Computed values

Cs₂KGaF₆ in Fm3̄m by r2SCAN meta-GGA -> average volume per atom 18.1 Å^3/atom
LaY3O6 in P3m1, (11-20) surface, 5.6 Å film by DFT (PBEsol) -> E_vac − E_VBM 4.03 eV
AuPd₂Sn in P6̄m2 by r²SCAN+SOC -> DOS within ~0.2 eV of E_F 0.309 states/eV per atom, mean Fermi speed 6.865 10⁵ m/s
Rb₂MgBr₄ in I4/mmm by DD-r²SCANH with spin-orbit coupling -> calculated energy gap 6.83 eV
Ba3Lu2Hf3O12 in R3 by HSE06 hybrid DFT -> net magnetization 0.00 μB per atom
Ag₂SnAs₂O₆ in P3̄m1 by r2SCAN meta-GGA -> crystallographic density D_x 6.30 g/cm^3, E_coh 3.99 eV atom⁻¹
Al2SiO4F2 in Cm by DD-r²SCANH -> calculated energy gap 10.79 eV
AgFe₃Se₅ in Pc by r2SCAN meta-GGA -> formation energy -0.33 eV atom⁻¹
Li₂AlPTe in P4/mmm, on the lattice of Li2GaPTe by PW91 -> calculated energy gap 0.00 eV
potassium azide in R3̄m by SevenNet-l3i5+D3(BJ) (machine-learned potential) -> elastic stiffness constant C11 31.05 GPa, elastic stiffness constant C12 16.78 GPa, elastic stiffness constant C13 18.16 GPa, elastic stiffness constant C33 55.60 GPa, elastic stiffness constant C44 -1.74 GPa
BaY₃H₆ in P3̄m1 by r2SCAN meta-GGA -> calculated energy gap 0.00 eV
ZrW2 in Fd-3m by WC -> formation energy -0.14 eV atom⁻¹
Sr₂Sn in Pnma by PBE0@PBE -> calculated energy gap 0.89 eV
CdPbSb₂P₁₂ in Pnma by r2SCAN meta-GGA -> crystallographic density D_x 3.98 g/cm^3, formation energy ΔE_cp relative to the most competing phases 69 meV atom⁻¹, E_coh 3.12 eV atom⁻¹
Ba2ScPuO6 in Fm-3m by r2SCAN meta-GGA -> formation energy -3.37 eV atom⁻¹
FeGe₁₀ in P3̄m1 by r2SCAN meta-GGA -> average volume per atom 21.8 Å^3/atom
Cs₂KZnH₅ in I4/mcm by HSE06 hybrid DFT -> calculated E_g^dir 3.40 eV
CsBaRh₄Ge₄ in P4/mmm by r2SCAN meta-GGA -> average volume per atom 23.2 Å^3/atom
gamma′-TiCo₃, no spin by r2SCAN meta-GGA -> modulus of rigidity 127 GPa, Young's modulus 323 GPa
lutetium tritelluride in Cmcm by DFT-LDA -> net magnetization 0.00 μB per atom
Tl2AgScF6 in Fm-3m by r²SCAN+rVV10 -> crystallographic density D_x 6.72 g/cm^3, formation energy ΔE_cp relative to the most competing phases 15 meV atom⁻¹, E_coh 4.47 eV atom⁻¹
Hf3Co2RhSn3 in P-62m by r2SCAN meta-GGA -> modulus of rigidity 73 GPa, Young's modulus 189 GPa
germanium carbide in R3̄m, +3% uniaxial strain along [1-100], other dimensions held by DFT (PBEsol) -> electron effective mass m* 0.28 m0
TaWC in P3m1 by PET-MAD-S 1.6 (machine-learned potential) -> min. optical phonon freq. at Γ (imag. as negative) 104.2 cm⁻¹
KAgBr₂ in P4/mmm by HSE06@PBE -> calculated energy gap 2.34 eV
CaPtPb in P6̄2m by r2SCAN meta-GGA -> average volume per atom 23.2 Å^3/atom
InSb₂S₄Cl in C2/m, freestanding sheet, 2 layers by r²SCAN+D3(BJ) -> energy of cleavage 0.46 J/m^2
CdSiN₂ in I4̄2d by r2SCAN meta-GGA -> largest principal effective mass of holes 1.40 m0, separation ΔE between the top valence band and the next lower band at the hole band edge 0.70 eV, minimum CB to CB+1 separation ΔE_min around the CBM 1.44 eV, closest approach in energy of the top valence band to the next lower band around the VBM 0.30 eV
In2GaN2Sb in P3m1 by DFT (PBEsol) (remark: doubtful) -> DOS within ~0.2 eV of E_F 0.243 states/eV per atom
TiSi₃C₄ in P3m1 by PET-OMAD-S (machine-learned potential) -> formation energy -0.16 eV atom⁻¹
Sr₄SiI₄ in C2/m by r2SCAN meta-GGA -> crystallographic density D_x 3.88 g/cm^3, formation energy ΔE_cp relative to the most competing phases 37 meV atom⁻¹, E_coh 3.36 eV atom⁻¹
LaRuBH in P4/nmm by r2SCAN meta-GGA -> crystallographic density D_x 6.65 g/cm^3, formation energy ΔE_cp relative to the most competing phases 51 meV atom⁻¹, E_coh 5.28 eV atom⁻¹, DOS at the Fermi level 0.42 per eV per atom